Calculated properties

With r2SCAN+rVV10, we obtain for orthorhombic Ca₃CdO₄ (Cmmm) a computed Kane energy of the transition across the least direct gap of 3.32 eV.